DFT results

| Crystal | Space group | Method | Product of λ and the phonons' mean square energy [meV²] | Logarithmic mean energy of the phonons that couple [meV] |
|---|---|---|---|---|
| cubic AcH₂ | Fm3̄m | GGA-PBEsol | 544 | 17.0 |